tetragonal BaSrTi2O6(110) [perovskite (100)] contacted by hexagonal Zn(0001)
functional: r2SCAN+rVV10 with HSE06 band edges
remark: this method failed a lab check: a barrier's change between two metals on one substrate
φBn: 1.24 eV
φBp: 2.07 eV